Within r2SCAN+rVV10, a Ti6Pb2O(10-10) slab (space group P-3m1) (thickness t = 5.1 Å) is found to have an electronic density of states near the Fermi level (within about 0.2 eV) of 1.200 states/eV per atom.
Within r²SCAN, Zr2Cr2Ge2C (space group C2/m) is found to have an average QTAIM charge of Zr of 1.65 e, an average QTAIM charge of Cr of 0.54 e, an average QTAIM charge of Ge of -1.24 e and an average QTAIM charge of C of -1.91 e.
Mg5Rh2Ir (space group I4/mmm) was studied in r²SCAN, where its avg. Bader vol. (Mg) equals 5.8 Å^3, its avg. Bader vol. (Rh) equals 30.6 Å^3 and its avg. Bader vol. (Ir) equals 35.1 Å^3.
Sc5Pd9Si7 (space group P-6) was studied in r²SCAN, where its modulus of rigidity (G) equals 68.0 GPa, its tensile modulus equals 177 GPa, its Poisson's ratio equals 0.30, its density equals 6.86 g cm⁻³, its bulk modulus equals 150 GPa and its universal elastic anisotropy (AU) equals 0.16.
Within r2SCAN+rVV10, CsAcTiS4 (space group P2_1/m) is found to have a hole mass along the b-axis of 0.64 m_e, an effective mass of holes at 9° to the a-axis of 3.3 m_e and a hole mass 9° off the ab-plane normal of 13 m_e.
Within r2SCAN+rVV10, BaLa2In2Se7 (space group Pbam) is found to have a K/μ of 1.88, a speed of longitudinal sound waves of 3.87 km/s, a transverse speed of sound of 2.16 km/s, a vm of 2.40 km/s, a θD of 237 K and a minimal lattice thermal conductivity (k_min) of 0.50 W m⁻¹ K⁻¹.
La5MgRe3O16 (space group P-1) was studied in r²SCAN, where its modulus of rigidity (G) equals 66.7 GPa, its tensile modulus equals 174 GPa, its Poisson's ratio equals 0.31, its density equals 7.91 g cm⁻³, its bulk modulus equals 147 GPa and its universal elastic anisotropy (AU) equals 0.27.
Rh4BeSi2 (space group P4/mmm) was studied in r²SCAN, where its Rh-site Vzz equals 0.67 ×10²¹ V/m², its EFG asymmetry (Rh) equals 0.41 and its Be-site Vzz equals 0.03 ×10²¹ V/m².